Simulation summary

Compound  Space group  Functional  Result
rhombohedral Ca2AtBr3  R-3m, No. 166  r2SCAN+rVV10  E_form -2.1 eV per atom
C25H34O3  P1  r2SCAN+rVV10  C45 -2.5 GPa; C46 1.4 GPa; C56 -1.2 GPa